{"compound": "monoclinic Au3In4", "space_group": "C2/m", "system": "neutral In vacancy defect (6-fold site), supercell size: 28 atoms", "method": "DFT-r2SCAN", "mean outward shift of the defect site's first shell of neighbours [Å]": 0.061, "largest shift of a host atom [Å]": 0.129}